Computed values

Task: estimate the rVV10 result for C8H6S2 (P21/c, monoclinic).
Answer: volume of the unit cell (Z = 2) 365.4 Å³

Task: estimate the rev-vdW-DF2 result for Sn3GeO4 (Cm).
Answer: volume of the unit cell 274.7 Å³ and number of formula units Z 2

Q: What does r2SCAN give for Sc2Ir3Ge (P63/mmc, hexagonal)?
A: The volume of the unit cell is 196.1 Å³ and the number of atoms in the cell is 12.

Q: What does MACE-MPA-0 (machine-learned potential) give for Al6O (R-3m, rhombohedral)?
A: The volume of the unit cell (hexagonal axes, Z = 6) is 909.6 Å³ and the volume per atom is 21.66 Å³.

Task: estimate the r2SCAN result for Ca2Pt2In (C2/c, monoclinic).
Answer: volume of the unit cell 452.8 Å³ and number of formula units Z 4

Task: estimate the r2SCAN result for Ag2In2GeSe6 (Cc, monoclinic).
Answer: volume of the unit cell 1182 Å³ and number of atoms in the cell 44

Q: What does r2SCAN give for Cs2Au2Hg (I4/mmm, tetragonal)?
A: The volume of the unit cell (Z = 2) is 470.3 Å³.

Task: estimate the PBE result for TaN (P63/mmc, hexagonal).
Answer: volume of the unit cell 42.94 Å³ and number of formula units Z 2